{"formula": "I-42d SiO2(110) on R-3m Ge4As2Te7(0001)", "xc": "r²SCAN+rVV10", "shortest nearest-neighbor distance across the interface [Å]": 2.36}
{"formula": "I-42d CuBSe2(110) on Fd-3m C(110)", "xc": "r²SCAN+rVV10", "shortest nearest-neighbor distance across the interface [Å]": 1.64}
{"formula": "Fm-3m Al(111) on P-3m1 MgAl2C2(0001)", "xc": "r²SCAN+rVV10", "shortest nearest-neighbor distance across the interface [Å]": 2.13, "interface dipole (ID) [eV]": 0.537}
{"formula": "P63/m Ti3Se4(10-10) on Pm-3m RuAl(110), fit 2", "xc": "r²SCAN+rVV10", "shortest nearest-neighbor distance across the interface [Å]": 2.33}
{"formula": "Zr₅Si₃(10-10)/NaBr(100)", "xc": "r²SCAN+rVV10", "shortest nearest-neighbor distance across the interface [Å]": 2.90, "interface dipole (ID) [eV]": 1.93}
{"formula": "PrSF(001)/Ge(100)", "xc": "r²SCAN+rVV10", "shortest nearest-neighbor distance across the interface [Å]": 2.49, "interface dipole (ID) [eV]": -0.214}
{"formula": "P4/mmm TaRu(101) on Pm-3m KMgF3(100)", "xc": "r²SCAN+rVV10", "shortest nearest-neighbor distance across the interface [Å]": 2.11, "interface dipole (ID) [eV]": 1.61}
{"formula": "Nb(110)/Cu₂CdGeTe₄(001)", "xc": "r²SCAN+rVV10", "shortest nearest-neighbor distance across the interface [Å]": 2.65, "interface dipole (ID) [eV]": 0.160}
{"formula": "Fm-3m Ag(111) on Cmc21 K2Se3(110)", "xc": "r²SCAN+rVV10", "shortest nearest-neighbor distance across the interface [Å]": 2.65, "interface dipole (ID) [eV]": 1.01}
{"formula": "I4/mmm WSi2(001) on Fm-3m MnO(100)", "xc": "r²SCAN+rVV10", "shortest nearest-neighbor distance across the interface [Å]": 1.81, "interface dipole (ID) [eV]": 2.81}
{"formula": "TaRu(101)/RbSmSe₂(10-14)", "xc": "r²SCAN+rVV10", "shortest nearest-neighbor distance across the interface [Å]": 2.67, "interface dipole (ID) [eV]": 2.04}
{"formula": "Ti₈C₅(01-15)/AlGaN₂(010) [wurtzite (10-10)], lattice match 2", "xc": "r²SCAN+rVV10", "shortest nearest-neighbor distance across the interface [Å]": 2.03}